Calculated properties

compound; space group; method; result
tetragonal intermetallic Ba2Li; I4/mcm; PBEsol; "unit cell volume 566.0 Å³; number of formula units Z 4"
V2B2N2(BF4)F3; P312; r2SCAN+U+rVV10; volume of the unit cell (28 atoms) 358.7 Å³
tetragonal Cu2SeBr; I-42d; HSE06+D3; cell volume V (16 atoms) 338.2 Å³
cubic CsKAgBiI6; F-43m; PET-OMAD-S (machine-learned potential); cell volume V (40 atoms) 1688 Å³
orthorhombic intermetallic Sc2Zn5In; Amm2; r2SCAN; "unit cell volume 275.7 Å³; number of formula units Z 2"
orthorhombic calcium thorium zirconium antimonide CaThZr2Sb2; Pmma; r2SCAN+rVV10; "unit cell volume (12 atoms) 321.6 Å³; volume per atom 26.80 Å³"
Sc2BiSe; R-3m; PBEsol; "unit cell volume (hexagonal axes, 12 atoms) 272.2 Å³; volume per atom 22.68 Å³"
tetragonal intermetallic NiAu4Zn3; P4/mmm; r2SCAN; unit-cell volume (Z = 1) 121.1 Å³